Simulation summary

RbInP in C2/m by r2SCAN+rVV10 -> cell volume V (12 atoms) 341.0 Å³
PdGe11O24 in C2/c by r2SCANh -> cell volume V (Z = 4) 1315 Å³
Pd3Ag2Cu2 in C2/m by DFT (PBEsol) -> unit cell volume 199.6 Å³, number of formula units Z 2
B2NP in P3m1 by DFT (r2SCAN) -> unit cell volume (Z = 1) 35.14 Å³